Simulation summary

* BeZn3O4 in I-42m: a photodiode's simulation (drift-diffusion, with HSE06's gap and carriers and r2SCAN's spectrum) bandwidth × quantum efficiency 0.00 GHz, QE (λ = 980 nm) 0.00 %